Calculated properties

| compound | symmetry | theory | result |
|---|---|---|---|
| CuSrSF | P4/nmm | r2SCAN+rVV10 | density 5.09 g cm⁻³; energy relative to the most stable decomposition products -26 meV/atom; cohesive energy of the solid 4.85 eV/atom |
| Co<sub>3</sub>Ti<sub>2</sub>Ge<sub>2</sub> | R3m | r²SCAN | density 7.55 g cm⁻³ |